When At1 Cd1 Sb1 (P21/m, #11) is calculated with r2SCAN+rVV10, the zz component of the At electric-field-gradient tensor in its principal axis system is -73.2 ×10²¹ V/m² and the η of the EFG at At is 0.01.

We ran r2SCAN+rVV10 shifted to the HSE06 gap on C13H16FN5O2S2 (P-1, #2) and found that its static refractive index n(0) is 1.78, its ion-clamped dielectric constant is 3.17, its refractive index at 589 nm is 1.83, its optical birefringence (λ → ∞) is 0.237, its birefringence Δn at 589 nm is 0.279 and its Abbe's number is 21.

When Au7 Zn3 (C2/m, #12) is calculated with r2SCAN, the CIE 1976 lightness is 86, the color coordinate a* is 3, the CIE 1976 b* coordinate is 11 and the CIELAB chroma C* is 11.

We ran r2SCAN on Au1 Pt4 Si3 Y2 (P-4m2, #115) and found that its wavelength of the dip in reflectivity is 470 nm and its reflectance at the dip minimum is 35 %.

We ran PET-OMat-S (machine-learned potential) on Cu3 S1 Se1 Tl1 (C2/m, #12) and found that its G_H is 11.37 GPa, its E_Hill is 30.07 GPa, its highest Γ-point phonon frequency of the simulation cell is 310.4 cm-1, its Poisson's ratio (Hill) is 0.322, its polycrystalline longitudinal elastic wave velocity v_l is 2.446 km s⁻¹ and its polycrystalline transverse sound velocity is 1.253 km s⁻¹.

We ran Boltzmann equation in the hybrid HSE06 on O4 Pt1 Se1 (C2/c, #15) and found that its relative coherence contribution to the lattice thermal conductivity at 300 K (BTE, HSE06) is 2.78 %, its ratio of maximum to minimum directional lattice thermal conductivity at 300 K from the Boltzmann transport equation with HSE06 is 1.59, its κ_L along the lowest-κ direction at 300 K (HSE06, BTE) is 5.83 W/(m K), its mean fractional phonon linewidth ⟨Γ/ω⟩ at T = 300 K from HSE06 is 1.8 % and its orientation-averaged phonon thermal conductivity at 300 K calculated with the HSE06 hybrid functional is 7.72 W/(m K).

When Ag1 F6 V1 (P42/mcm, #132) is calculated with HSE06, the calculated VBM–CBM gap is 2.51 eV.

When Ag1 Ge1 Te2 (Pmn21, #31) is calculated with r2SCAN+rVV10, the average QTAIM charge of Ag is 0.15 e, the average QTAIM charge of Ge is 0.37 e and the average QTAIM charge of Te is -0.26 e.

We ran PBEsol on Heusler LuNi2Sn (Fm-3m) (on the lattice of UNi2Sn) and found that its magnetic moment per atom is 0.00 μB/atom.

When Ag1 Pt2 Sn1 (Fm-3m, #225) is calculated with r2SCAN, the reflectance at 450 nm is 33 %, the reflectance at 550 nm is 46 %, the reflectance at 633 nm is 55 % and the reflectance at 650 nm is 57 %.

We ran r2SCAN on the (21-31) face of Al1 La3 O6 (R-3, #148) and found that its E_surf is 0.81 J/m².

We ran MACE-MPA-0 (machine-learned potential) on Al5 Co2 Ti1 (I4/mmm, #139) and found that its C44 is 96.35 GPa, its Poisson's ratio (Hill) is 0.224, its polycrystalline longitudinal elastic wave velocity v_l is 7.259 km s⁻¹, its polycrystalline transverse sound velocity is 4.330 km s⁻¹ and its Debye temperature derived from elastic moduli is 595.3 K.

When Pb5HgS6 (C2/m) (-1.6% biaxial strain in the (001) plane) is calculated with PBEsol, the electron effective mass m* is 0.20 m_0.

When K1 S2 Sb1 (P21/c, #14) is calculated with r2SCAN+rVV10 (remark: without LO-TO splitting), the highest Γ-point phonon frequency is 353 cm-1.

We ran r2SCAN on Co6 Ir1 Ni1 (P-6m2, #187) and found that its density of states N(E) averaged over approximately E_F ± 0.4 eV is 0.782 states/eV per atom, its spin polarisation in the vicinity of the Fermi level is -55.64 % and its largest local magnetic moment (spin contribution) is 1.931 Bohr magnetons.

When Al9 Pt3 Sr1 (R32, #155) is calculated with r2SCAN, the DOS at the Fermi level (SOC included) is 0.21 per eV per atom.

When 1T-HfS2 (P-3m1, #164) is calculated with r2SCAN + spin-orbit coupling (remark: The undoped crystal's own electrons and holes change the coefficient by 10 μV/K or more up to 10¹⁸ per cm³ at 900 K, and the second set's often at heavier doping and lower temperature too. Those values hang on the gap, and on giving electrons and holes the same relaxation time. r2SCAN usually makes a gap too narrow. HSE06 gives these bands a gap of 1.84 eV), the n_i at 600 K is 6.1e+14 per cm³ and the n_i at 900 K is 8.3e+16 per cm³.

We ran r2SCAN+rVV10 on orthorhombic SiSe2 (at a temperature of 600 K) and found that its phononic part of the thermal conductivity is 2.4 W/(m K), its monoisotopic lattice thermal conductivity is 2.4 W/(m K), its lattice thermal conductivity of a polycrystal with 100 nm grains is 2.1 W/(m K), its phonon thermal diffusivity is 1.7 mm²/s, its constant-volume heat capacity is 1.43 MJ/(m³ K) and its heat-capacity-weighted relative anharmonic linewidth (% of phonon frequency) is 4.5.

When Cl1 Ra1 Se1 (Immm, #71) is calculated with r2SCAN+rVV10, the hull distance is 39 meV atom⁻¹, the E_coh is 4.12 eV per atom, the ρ_calc is 5.22 g/cc and the formation energy E_f calculated with spin–orbit coupling (SOC) is -2.224 eV per atom.

We ran r2SCAN on Ga3 Ge2 La3 Pd1 (P-62m, #189) (remark: metallic, and in good metals electrons carry most of the heat) and found that its ratio of bulk to shear moduli (K/G) is 2.38, its longitudinal elastic wave velocity (v_l) is 4.01 km s⁻¹, its S-wave velocity V_S is 2.08 km s⁻¹, its average speed of sound is 2.33 km s⁻¹, its Debye characteristic temperature is 245 K and its minimum lattice thermal conductivity κ_min is 0.57 W/(m K).

We ran r2SCAN+rVV10 on Ag1 In5 La1 (P4/mmm, #123) and found that its bulk modulus B is 60 GPa.

When Al13 Au9 Y4 (P-6m2, #187) is calculated with r2SCAN, the rigidity modulus is 43.2 GPa, the Young's modulus is 115 GPa, the Poisson's ratio ν is 0.33, the ρ_calc is 8.49 g/cc, the bulk modulus B is 116 GPa and the universal anisotropy is 0.26.

We ran r2SCAN+U on K2 O12 U1 W3 (R-3m, #166) and found that its magnetic moment per atom is 0.11 μB/atom.

We ran PBEsol on orthorhombic CdSnO3 and found that its E_f is -1.51 eV per atom.

In the lab, Ni on HfO2 shows a Schottky barrier for electrons of 3.4 eV (ALD film on (100) Si, internal photoemission). We ran r2SCAN+rVV10 with HSE06 band edges on the baddeleyite-structured HfO2(111)–Ni(001) interface and found that its Schottky barrier to the conduction band is 1.98 eV.

We ran r2SCAN+U+rVV10 on Br6 K2 Mg1 V1 (P21/c, #14) and found that its Curie temperature T_C is 3.1 K, its T_MF is 4.0 K, its T_CW is 4.0 K, its magnon energy bandwidth is 1.0 meV, its spin-wave stiffness coefficient is 6.0 meV Å² and its A_ex is 0.03 pJ/m.

We ran r2SCAN on Cu12 Ge1 Si3 (P4/mmm, #123) and found that its imaginary dielectric function ε_2 (interband only) at 0.5 eV is 21, its imaginary dielectric function ε_2 (interband only) at 0.75 eV is 19, its imaginary dielectric function ε_2 (interband only) at 1 eV is 26, its imaginary dielectric function ε_2 (interband only) at 1.25 eV is 27, its imaginary dielectric function ε_2 (interband only) at 1.5 eV is 23 and its imaginary dielectric function ε_2 (interband only) at 2 eV is 7.3.

When EuSbO2Br (Cmcm) is calculated with r2SCAN, the calculated direct band gap is 0.50 eV and the calculated band gap in the presence of spin-orbit coupling is 0.25 eV.

When Cu(HSeO3)2·2H2O (P21/c, #14) is calculated with r2SCAN+rVV10, the atomic volume is 10.0 Å³ per atom.

When Fm-3m Al(111) on P-3m1 Ge2Sb2Te5(0001) is calculated with r2SCAN+rVV10 (remark: this method failed a lab check: work of separation), the work of separation W_sep is 0.525 J/m².

When In1 Ti6 V1 (R-3m, #166) is calculated with r2SCAN, the saturation magnetic polarisation J_s is 0.38 T and the spin polarization at E_F is 19 %.

When F_{Te} in Ag2 S1 Sn1 Te2 (Cmc21, #36) is calculated with r2SCAN+rVV10 with HSE06 band edges, the transition level (+/−) above E_v is 0.26 eV and the transition level (+/−) below E_c is 0.33 eV.